Simulation summary

Gd2Cu10P7 (space group P-3m1, No. 164) / r²SCAN (remark: the magnetic order is undecided) / magnetic moment per atom: 0.0 Bohr magnetons per atom
TiFeCo2Al2 (space group P3m1) / r²SCAN / magnetic moment per atom: 0.0 Bohr magnetons per atom
Co8Ni3Cu3 (space group R-3m, No. 166) / r²SCAN (remark: the magnetic order is undecided) / magnetic moment per atom: 1.2 Bohr magnetons per atom
YSc2Zr4Ir3 (space group P4/mbm, No. 127) / r²SCAN / magnetic moment per atom: 0.0 Bohr magnetons per atom